{"formula": "Na2Ag3Sb5Te10", "sg": "C2/m", "xc": "r2SCAN", "magnetic moment [μB/atom]": 0.00}
{"formula": "trigonal ZrNiCu2As2", "sg": "P-3m1", "xc": "r2SCAN", "magnetic moment [μB/atom]": 0.00}
{"formula": "orthorhombic LiLaSnP2", "sg": "Cmc21", "xc": "r2SCAN", "magnetic moment [μB/atom]": 0.00}
{"formula": "orthorhombic RbFeSBr2", "sg": "Pbcm", "xc": "r2SCAN+rVV10", "magnetic moment [μB/atom]": 0.00}
{"formula": "orthorhombic RbAgO2", "sg": "Pmmm", "xc": "r2SCAN", "magnetic moment [μB/atom]": 0.00}
{"formula": "orthorhombic RbAgNd2Se4", "sg": "Cmcm", "xc": "PBE", "remark": "4f moments left out", "magnetic moment [μB/atom]": 0.00}
{"formula": "tetragonal SiS2", "sg": "I4/mcm", "xc": "r2SCAN+D3", "magnetic moment [μB/atom]": 0.00}
{"formula": "cubic Rh2Si", "sg": "Fm-3m", "xc": "r2SCAN", "magnetic moment [μB/atom]": 0.00}